First-principles data

Sb5Sc6Te(131) slab (space group C2/m) by r²SCAN+rVV10 => WF 4.00 eV
GaNb5Sb2(321) slab (space group I4/mcm) by r2SCAN => WF 4.06 eV
Al2MgSc(211) slab (space group P4/mmm) by r2SCAN => WF 3.77 eV
BiLuO2(11-20) slab (space group R-3m), 5.1 Å slab by PBEsol => WF 3.09 eV
NiCu5 (space group C2/m), (100) surface, 11.3 Å film by LDA => WF 4.61 eV
Ta3MnRu2 (space group P4/mmm), (110) surface, 8.6 Å film by r²SCAN+rVV10 => WF 4.72 eV
Co3SnTa2, film with its surfaces parallel to the (10-10) planes, thickness ≈ 13 Å, indices referred to the ordered cell, Ni substituted for the outermost Co by HSE06 => WF 4.51 eV
Al3Hf5N(21-32) slab (space group P63/mcm) by r2SCAN => WF 3.63 eV
CuHfPd, film with its surfaces parallel to the (110) planes, approximately 7 Å thick by LDA => WF 4.52 eV
AlPtSc(001) slab (space group Pnma) by r2SCAN => WF 3.59 eV
Al5Ca2Cu5(001) slab (space group Pmmm), Cu termination above 2 Al by r2SCAN => WF 4.43 eV
TiCu2 (space group Cmcm), (010) surface, 11.3 Å film by r2SCAN => WF 4.61 eV
Ca2Cu6P5(001) slab (space group I4/mmm), a half layer of Ca termination above P by r2SCAN => WF 2.59 eV
InZr(110) slab (space group P4/mmm) by r2SCAN => WF 3.93 eV
PdCu8, (100) film, about 12 Å thick ({110} on the underlying cubic axes), with Au for the outermost Cu by r2SCAN => WF 4.94 eV
PtSi2Ti2(100) slab (space group P4/mbm), 9.3 Å slab by HSE06 => WF 3.92 eV